With r²SCAN, we obtain for Cu3SiS4 in I-42m, #121 a least plasma energy over polarisations of 2.48 eV, a ratio of the second-greatest to the greatest of the three principal plasma energies of 1, a share of sunlight that a flat surface absorbs of 72 %, a transmittance of daylight through a film 200 nm thick of 35 %, a plasmonic quality −ε1/ε2 at 555 nm of 0.00 and a reflectance at 555 nm of 14 %.
Calculations on Sn2SbO6 in P4_2/mnm, #136 with r²SCAN yield a least plasma energy over polarisations of 2.45 eV, a ratio of the second-greatest to the greatest of the three principal plasma energies of 1, a share of sunlight that a flat surface absorbs of 74 %, a transmittance of daylight through a film 10 nm thick of 79 %, a plasmonic quality −ε1/ε2 at 633 nm of 0.00 and a reflectance at 633 nm of 16 %.